Computed values

Within r²SCAN, Ag4 Cu10 Ni1 Pt1 (#6) is found to have a conventional cell volume of 211.4 Å³, a number of atoms in the cell of 16 and a volume per atom of 13.21 Å³. Within HSE06, Ca2 Fe1 O6 Pd1 (#14) is found to have a unit-cell volume (Z = 2) of 218.8 Å³.